DFT results

With r2SCAN, we obtain for Au<sub>9</sub>Ge<sub>2</sub>NO<sub>11</sub> (space group #1) a conventional cell volume (23 atoms) of 353.3 Å³.
With r2SCAN+rVV10, we obtain for CrO<sub>3</sub> (space group #40) a volume of the conventional unit cell of 219.6 Å³ and a number of atoms in the cell of 16.
Calculations on Cu<sub>6</sub>S<sub>2</sub>Se (space group #227) with r2SCAN yield a unit-cell volume (72 atoms) of 1100 Å³.
With r2SCAN, we obtain for AlInN<sub>5</sub>Sc<sub>3</sub> (space group #160) a unit cell volume (hexagonal axes, 30 atoms) of 332.2 Å³.
Calculations on AgBS<sub>2</sub> (space group #122) with rMS-RPBEl yield a unit cell volume of 261.1 Å³, a number of formula units Z of 4 and a volume per atom of 16.32 Å³.
Calculations on Cu<sub>3</sub>Rh (space group #166) with PET-OMat-S (machine-learned potential) yield a volume of the conventional unit cell (hexagonal axes) of 150.8 Å³, a number of atoms in the cell of 12 and a volume per atom of 12.57 Å³.
Calculations on Li<sub>5</sub>N<sub>2</sub>Ni (space group #164) with PBEsol yield a unit cell volume (8 atoms) of 85.44 Å³.
Calculations on ordered Ba<sub>0.5</sub>Ca<sub>0.5</sub>F<sub>2</sub> (space group #166) with PET-OMat-S (machine-learned potential) yield a conventional cell volume (hexagonal axes) of 311.1 Å³ and a number of atoms in the cell of 18.